Simulation summary

r²SCAN gives tetragonal Zn8Ru in No. 139 a net magnetic moment of 0.00 μB/formula unit.

GGA-PBE gives Fe2CoNi in I4/mmm a total magnetic moment of 7.37 μB per formula unit.

r2SCAN+rVV10 predicts that MgIn2S4 in R-3m has a total magnetic moment of 0.00 μB/formula unit.

GGA-PBE predicts that tetragonal PtMnAs in No. 129 has a total spin moment of 4.0 μB per formula unit.

r²SCAN predicts that orthorhombic RhMgNa2F8 in No. 65 has a magnetic moment per formula unit of 1.00 μB.

r2SCAN+U gives triclinic TiTa3P6O24 in No. 1 a total magnetic moment per formula unit of 1.00 μB.

r²SCAN predicts that FeCoAl3 in C2/m has a net moment per formula unit of 0.17 μB.

GGA-PBEsol predicts that cubic ZnMn in No. 221 (remark: other calculations of this phase find no net moment) has a net moment of 2.78 μB/formula unit.

r²SCAN gives Ti2TaC2 in P63/mmc a magnetic moment of 0.71 μB/formula unit.

r2SCAN+rVV10 predicts that orthorhombic V3NbSe2S6 in No. 25 has a total magnetic moment per formula unit of 0.02 μB.

r²SCAN predicts that monoclinic Al2MnMoGe2 in No. 5 has a net moment per formula unit of 0.00 μB.

r²SCAN gives CsCl-type TlMg a magnetic moment of 0.00 μB per formula unit.

r2SCAN+rVV10 gives triclinic MoO3·2H2O in No. 1 a net moment of 0.00 μB/formula unit.

r²SCAN predicts that hexagonal Rh3Ni in No. 194 has a total magnetic moment per formula unit of 3.2 μB.

r²SCAN gives hexagonal Rh3RuB4 in No. 187 a total spin moment per formula unit of 0.00 μB.

r²SCAN predicts that orthorhombic AuPt2La4 in No. 43 has a total spin moment of 0.00 μB/formula unit.

r²SCAN predicts that rhombohedral HfBiFeCaO6 in No. 146 (remark: not the ground state) has a net moment per formula unit of 5.0 μB.

r²SCAN gives orthorhombic Be4CaCN2 in No. 38 a total magnetic moment of 0.00 μB/formula unit.

r2SCAN+rVV10 gives La3AsS3 in Cc a magnetic moment per formula unit of 0.00 μB.

r2SCAN+U+rVV10 gives orthorhombic PbScO4B in No. 62 a magnetic moment of 0.00 μB/formula unit.

r²SCAN gives tetragonal CoNa2N in No. 123 a net magnetic moment of 0.00 μB/formula unit.

optB88-vdW gives rhombohedral SiTe in No. 160 a magnetic moment per formula unit of 0.00 μB.

r²SCAN predicts that tetragonal PtNiMg2Ca8 in No. 89 has a net moment per formula unit of 0.00 μB.

GGA-PBEsol predicts that tetragonal CuNi3 in No. 123 (remark: other calculations of this phase find no net moment) has a magnetic moment per formula unit of 1.61 μB.

r²SCAN gives RbCeOSe in Pmm2 (remark: another spin order may be lower) a total magnetic moment of 1.0 μB/formula unit.

r2SCAN+rVV10 gives monoclinic GeSiB5 in No. 8 a total spin moment per formula unit of 0.00 μB.

EV93 predicts that tetragonal GaDyH4F2 in No. 139 (remark: another spin order may be lower) has a magnetic moment of 4.89 μB per formula unit.

GGA-PBEsol predicts that monoclinic Gd4GeAsSe2 in No. 10 (remark: another spin order may be lower) has a magnetic moment per formula unit of 27.86 μB.

r2SCANh predicts that perovskite LuLaO3 has a net moment per formula unit of 0.00 μB.

r2SCAN+rVV10 gives rhombohedral Sn2Sb2Te5 in No. 166 a net moment of 0.00 μB/formula unit.

r²SCAN predicts that Ba2La3ZnS4 in I4/mmm (remark: the magnetic order is undecided) has a magnetic moment of 1.04 μB per formula unit.

GGA-PBE gives orthorhombic IrBaCs in No. 62 a total spin moment of 0.00 μB per formula unit.